Calculated properties

Mg<sub>4</sub>BiSbN (space group Cmcm), antimony-121 Mössbauer spectra / r²SCAN / δ(Sb) relative to InSb: 0.40 mm/s / quadrupolar coupling constant at the Sb nucleus: 1.43 mm/s / EFG tensor eigenvalue V<sub>zz</sub> for Sb: -3.27 ×10²¹ V/m² / Sb quadrupolar asymmetry parameter η<sub>Q</sub>: 0.64
defect-spinel dialuminum trisulfide, interstitial S, at the allowed chemical potentials that minimize its formation energy / r²SCAN with HSE06 band edges (remark: further charges may be stable) / formation energy (E<sub>F</sub> = E<sub>g</sub>/2): 2.41 eV
rhombohedral Al<sub>2</sub>O<sub>3</sub> (0001)/rock-salt LuN (100) heterointerface / r²SCAN+rVV10 with HSE06 band edges / band offset VBM(film) − VBM(substrate): -3.95 eV / band offset CBM(film) − CBM(substrate): 3.18 eV
KTl<sub>3</sub>Mn<sub>2</sub>Cl<sub>9</sub> (space group P-3m1) / r²SCAN+U+rVV10 / average volume per atom: 28.2 Å³/atom
rhombohedral Pd<sub>20</sub>Te<sub>7</sub> (10-11) on top of cubic YPt<sub>3</sub> (111) / r²SCAN+rVV10 / separation work: 2.74 J m-2 / minimum interfacial distance: 2.61 Å / Φ(film) − Φ(substrate): 0.49 eV
Ti3B4 (space group Immm), dilute Ba solute on Ti's site / r²SCAN (remark: with a chemical potential of -0.26 eV for the replaced atom) / ΔH<sub>sol</sub> (elemental solute reference): 7.62 eV
KAlSiO<sub>4</sub> (space group I-4), biaxially strained by +3.6% in the (110) plane / HSE06+BSE / electron–hole binding energy of the lowest direct excitonic state: 1.102 eV / index of refraction at 589 nm (excitons included): 1.581 [experiment: unstrained KAlSiO4 (kalsilite, P63): refractive index = 1.54 (at 589 nm, single listed value)]
K<sub>3</sub>Ta<sub>2</sub>BS<sub>11</sub> (space group Cc) / r²SCAN+rVV10 / energy above the convex hull: 7 meV atom⁻¹ / cohesive energy: 4.53 eV/atom / ρ<sub>calc</sub>: 3.41 g cm⁻³ / ΔE<sub>f</sub> with SOC: -1.023 eV/atom
Ge<sub>4</sub>PbC<sub>3</sub> (space group P3m1) / MACE-MPA-0 (machine-learned potential) / formation enthalpy: 0.76 eV/atom
elpasolite dipotassium sodium aluminum hexafluoride / r²SCAN / slope of ω(P) for the highest-energy phonon: 9.6 cm-1/GPa / −d ln ω<sub>max</sub>/d ln V: 0.88 / lowest mode Grüneisen constant from 50 cm-1 upwards: 0.5 / bulk modulus: 54 GPa
Ti4MoWSe2Te10 (space group Cm) / rVV10 / formation enthalpy: -0.40 eV/atom
Ga<sub>4</sub>AlAsP<sub>4</sub> (space group R3m) / PET-OMAD-S (machine-learned potential) / lowest zone-center optical phonon frequency (negative if imaginary): 47.84 cm⁻¹ / κ<sub>l</sub>,avg (300 K): 29.26 W/(m·K) / lattice thermal conductivity κ<sub>⊥</sub> (normal to c) at 300 K: 34.22 W/(m·K) / lattice thermal conductivity (κ<sub>xx</sub> + κ<sub>yy</sub> + κ<sub>zz</sub>)/3 at 300 K with one isotope per element: 29.98 W/(m·K)